Sr3Fe3Nb0.8Sb0.2Si2O14 (P321), random alloy / r2SCAN+U / mean nearest neighbour distances (Nb–O) 1.99 Å / mean nearest neighbour distances (Sb–O) 1.98 Å